formula & symmetry & method & energy above hull [meV/atom] & cohesive energy [eV/atom] & states at Fermi level [per eV per atom] & unenhanced Sommerfeld coefficient [mJ/(mol K²)] & density [g/cm³] \\
\hline
MnFe4Ni15 & P4/mmm & r2SCAN & 0.0 & 4.73 & 0.52 & 24.6 & 8.82 \\
MgAg3Ga & #14 & r2SCAN & 26 & 2.71 & 0.27 & 3.20 & 8.02 \\
LaRhAl4Si2 & P4/mmm & r2SCAN & 0.0 & 4.82 & 0.31 & 5.76 & 4.64 \\
La8CoGa3 & #186 & r2SCAN & 0.0 & 4.12 & 0.39 & 11.2 & 6.61 \\